Calculated properties

formula	symmetry	method	result
rhombohedral Fr2NiMnF6	R3m	r²SCAN+U	Js 0.13 T
orthorhombic Sc3Ni4As4	Immm	DFT (r2SCAN)	mean atoms-in-molecules (AIM) basin volume for Sc 10.7 Å^3; mean atoms-in-molecules (AIM) basin volume for Ni 12.6 Å^3; mean atoms-in-molecules (AIM) basin volume for As 20.2 Å^3